## Mg2Hg2S3Se [R3m]
r²SCAN results
volume of the unit cell (hexagonal axes): 603.0 Å³
number of formula units Z: 3

## La3Cu3BiSb3 [R3m]
r²SCAN results
volume of the unit cell (hexagonal axes): 795.3 Å³
number of atoms in the cell: 30

## Ag8Ga3 [C2/m]
MACE-MPA-0 (machine-learned potential) results
volume of the unit cell (Z = 2): 386.9 Å³

## KLi2F3 [Immm]
PET-MAD-S 1.6 (machine-learned potential) results
volume of the unit cell (12 atoms): 136.7 Å³

## ordered Mg0.25Hg0.375Zn0.375Se [P3m1]
HSE06 results
volume of the unit cell: 420.9 Å³
number of atoms in the cell: 16

## ordered Hf0.25Zr0.75Fe2 [R3m]
r²SCAN results
volume of the unit cell (hexagonal axes, 36 atoms): 532.8 Å³

## Cu4Al3Sn3 [P3m1]
MACE-MPA-0 (machine-learned potential) results
volume of the unit cell (Z = 1): 185.3 Å³
volume per atom: 18.53 Å³

## Mn2WSi [Ama2]
GGA-PBEsol results
volume of the unit cell: 192.7 Å³
number of atoms in the cell: 16

## Hf3Zr3Ti2O16 [C2]
SevenNet-l3i5 (machine-learned potential) results
volume of the unit cell: 542.4 Å³
number of formula units Z: 2
volume per atom: 11.30 Å³

## V2W3N5 [P-6m2]
GGA-PBE results
volume of the unit cell: 97.21 Å³
number of atoms in the cell: 10

## CrSBr [Pmmn]
r2SCAN+rVV10 results
volume of the unit cell (Z = 2): 132.9 Å³

## Mg2InGa [P4/mmm]
r2SCAN+rVV10 results
volume of the unit cell: 81.59 Å³
number of atoms in the cell: 4
volume per atom: 20.40 Å³

## ZrMoTe4 [P-6m2]
LDA results
volume of the unit cell: 154.9 Å³
number of formula units Z: 1
volume per atom: 25.82 Å³

## SiAsTe3 [R-3]
r2SCAN+rVV10 results
volume of the unit cell (hexagonal axes, 30 atoms): 891.9 Å³

## BeMgGe2P4 [I-4]
GGA-PBEsol results
volume of the unit cell (16 atoms): 314.3 Å³
volume per atom: 19.65 Å³

## MgCdHfO4 [Imma]
r²SCAN results
volume of the unit cell: 357.8 Å³
number of formula units Z: 4